Simulation summary

At the r²SCAN level, BiIn3Pd4Sr2 (P-4m2) shows an E above hull of 100 meV/atom, an atomization energy per atom of 3.61 eV per atom, a DOS at EF of 0.39 per eV per atom, a band-structure Sommerfeld coefficient γ_band of 9.1 mJ/(mol K²), a density of 7.97 g/cm^3 and an energy of formation including the spin-orbit interaction of -0.650 eV per atom.